Calculated properties

compound	space group	method	vibrational entropy (50 K) [J/(mol K)]	vibrational entropy (100 K) [J/(mol K)]	vibrational entropy (200 K) [J/(mol K)]	vibrational entropy (298 K) [J/(mol K)]	vibrational entropy (600 K) [J/(mol K)]	vibrational entropy (1000 K) [J/(mol K)]	experiment
Nb5Ge3B	P63/mcm	DFT-r2SCAN	12.6	63.9	166.5	243.0	389.7	502.2	-
Zr5Ga2C3	R-3m	DFT-r2SCAN	23	75	173	250	406	530	-
Mg(HSeO₃)₂	P2₁/c, monoclinic	DFT-r2SCAN	18	56	131	194	336	458	-
NiAs-type ScTe	P6₃/mmc, hexagonal	r²SCAN+rVV10	8.4	26.4	54.4	73.0	107.0	132.4	-
stannite-type Cu₂CoSnSe₄	-	DFT-r2SCAN	41.6	113.6	225.6	299.2	435.2	536.0	-
Be2SnGeP4	I-4	DFT-r2SCAN	11.2	41.6	108.8	167.2	290.4	388.8	-
P2TeSe6	R3	r²SCAN+rVV10	63.0	145.8	262.8	342.0	491.4	603.9	-
TaRuP	Pnma, orthorhombic	DFT-r2SCAN	6.3	24.3	58.2	83.4	132.6	170.1	-
CsZn4(BO3)3	P2/c	DFT-r2SCAN	37	112	243	347	576	774	-
tetragonal NdVO₄	-	DFT-r2SCAN	8.4	31.8	82.2	123.0	210.6	282.6	-
RbGaPH	P3m1, trigonal	DFT-r2SCAN	18.4	45.6	85.6	114.4	172.0	219.2	-
ThMn₂Ge₂	I4/mmm, tetragonal	DFT-r2SCAN	16.5	57.5	125.0	170.5	255.0	318.5	-
Sn4SeS5	C2/m	r²SCAN+rVV10	50	137	274	366	535	661	-
Ti₇TaC₈	Fm3̄m, cubic	DFT-r2SCAN	5	30	118	213	438	630	-
NiTe	R3̄m, rhombohedral	r²SCAN+rVV10	10.2	27.4	54.8	73.0	107.0	132.2	NiTe (P63/mmc): standard entropy = 80.1 J/(mol K) (298 K)
In3AlP4	P-43m	DFT-r2SCAN	27.2	76.0	164.0	230.4	360.8	460.8	-